- Ge2Sn3ZnO6 (P4mm): rVV10 unit cell volume (Z = 1) 202.8 Å³, volume per atom 16.90 Å³
- AgAu₂Bi (No. 216): PBE+D3(BJ) unit cell volume (16 atoms) 322.6 Å³
- Nb5B3 (Amm2): DFT (r2SCAN) unit cell volume (128 atoms) 1673 Å³
- GeSi₁₁ (No. 5): DFT (r2SCAN) unit cell volume 487.3 Å³, number of formula units Z 2
- NiTiO3 (R3c): DFT (r2SCAN) unit cell volume (hexagonal axes) 299.7 Å³, number of atoms in the cell 30
- rubidium hexaiodostannate (Rb₂SnI₆) (No. 225): PET-OMat-S (machine-learned potential) unit cell volume (Z = 4) 1687 Å³, volume per atom 46.85 Å³
- Pb₆CdSe₇ (No. 139): SevenNet-0 (machine-learned potential) unit cell volume 823.3 Å³, number of formula units Z 2
- orthorhombic bismuth ferrite: r2SCAN+rVV10 (remark: not the ground state) unit cell volume 239.6 Å³, number of atoms in the cell 20
- AgAlS2 (C2): PET-OMAD-S (machine-learned potential) unit cell volume (16 atoms) 339.4 Å³
- Sc₅SeS₅ (No. 12): DFT-PBEsol unit cell volume 415.5 Å³, number of atoms in the cell 22
- tetragonal barium titanate: DFT-PBE unit cell volume (5 atoms) 67.34 Å³, volume per atom 13.47 Å³
- CsLa₂Ag₃S₅ (No. 63): r2SCAN+rVV10 unit cell volume (44 atoms) 1111 Å³, volume per atom 25.24 Å³
- AuMnC₂O₆ (No. 148): DFT-PBE unit cell volume (hexagonal axes) 338.5 Å³, number of atoms in the cell 30, volume per atom 11.28 Å³
- Eu₅Rh₂ (No. 15): DFT (r2SCAN) unit cell volume 824.9 Å³, number of atoms in the cell 28, volume per atom 29.46 Å³
- Tl₅P₃S₃ (No. 25): DFT-PBEsol unit cell volume 308.2 Å³, number of formula units Z 1
- Fe₅Co₄Ge (No. 12): DFT (r2SCAN) unit cell volume (Z = 2) 230.6 Å³
- CdMg₄S₅ (No. 160): DFT-PBEsol unit cell volume (hexagonal axes) 689.5 Å³, number of atoms in the cell 30
- vanadium(III) sulfide (V₂S₃) (No. 167): DFT-PBEsol unit cell volume (hexagonal axes, 30 atoms) 448.6 Å³
- YScCTe (P-6m2): hybrid DFT (HSE06) unit cell volume 161.2 Å³, number of formula units Z 2, volume per atom 20.15 Å³
- 3C-silver: DFT (LDA) unit cell volume (4 atoms) 64.14 Å³
- MnPdAgIn (No. 216): DFT-PBEsol unit cell volume 261.7 Å³, number of atoms in the cell 16, volume per atom 16.35 Å³
- Yb2Ti2O7 (Fd-3m): MS2 unit cell volume (Z = 8) 1008 Å³, volume per atom 11.45 Å³
- iron diantimonide (FeSb₂) (No. 140): PET-OMat-S (machine-learned potential) (remark: not the ground state) unit cell volume (12 atoms) 240.1 Å³
- Zn₄CoIr₇ (No. 5): MACE-MPA-0 (machine-learned potential) unit cell volume (24 atoms) 335.9 Å³
- cubic perovskite strontium stannate: MACE-MPA-0 (machine-learned potential) unit cell volume (Z = 1) 69.38 Å³
- Gd3AuO6 (P-1): DFT (r2SCAN) unit cell volume (Z = 1) 141.0 Å³
- Bi2Te3-type indium(III) telluride (No. 166): rVV10 unit cell volume (hexagonal axes, 15 atoms) 483.1 Å³, volume per atom 32.21 Å³
- NaLiAgF₆ (No. 163): DFT-PBEsol unit cell volume (18 atoms) 236.3 Å³
- LaSb₂O₄Cl (No. 123): DFT (LDA) unit cell volume 126.2 Å³, number of formula units Z 1
- PtAlNi (No. 156): SevenNet-0 (machine-learned potential) unit cell volume (6 atoms) 84.20 Å³
- BeAg₂TiSe₄ (No. 82): hybrid DFT (HSE06) unit cell volume 375.0 Å³, number of atoms in the cell 16, volume per atom 23.44 Å³
- Sr2K2NiO2S2 (I4/mmm): hybrid DFT (HSE06) unit cell volume (18 atoms) 360.0 Å³, volume per atom 20.00 Å³